Calculated properties

formula & symmetry & functional & remark & result \\
\hline
MnBa$_2$B$_2$O$_6$ & No. 12 & HSE06 hybrid DFT & not the ground state & unit cell volume 287.7 Å³; number of formula units Z 2 \\
CdSe & Fm-3m & DFT (PBEsol) & doubtful & unit cell volume 177.6 Å³; number of atoms in the cell 8 \\